Computed values

When tetragonal SrMg2Ag4 (I4/mmm) (under uniaxial strain of +2% in the [110] direction) is calculated with r²SCAN, the strain energy Es is 1.851 meV/atom and the longitudinal stress in uniaxial tension (+) or compression (−) is 1.389 GPa. We ran r²SCAN on orthorhombic MgInSi (Cmcm) and found that its density is 4.15 g/cm^3, its energy relative to the most stable decomposition products is 63 meV/atom, its E_coh is 2.97 eV per atom and its DOS at the Fermi level is 0.26 per eV per atom. We ran HSE on ZnAt2 (P42/nmc) and found that its calculated band gap is 2.17 eV. We ran r²SCAN+rVV10 shifted to the HSE06 gap on rhombohedral TlDyIn2Cl6 (R3) and found that its static index of refraction (electronic only) is 2.02, its clamped-ion dielectric permittivity ε(∞) is 4.07, its refractive index n (λ = 589 nm) is 2.10, its long-wavelength Δn is 0.026, its birefringence (λ = 589 nm) is 0.049 and its Vd is 16.